At the CHGNet 0.3.0 (machine-learned potential) level, Na₂NiPbO₄ (P2/m, no. 10) shows a conventional cell volume of 99.59 Å³ and a number of formula units Z of 1. According to EAM (force field), TiCu (R-3m) (remark: doubtful: it relaxed to a cell whose proportions differ from the given one's by over 8%) has a conventional cell volume (hexagonal axes, Z = 3) of 90.15 Å³ and a volume per atom of 15.03 Å³.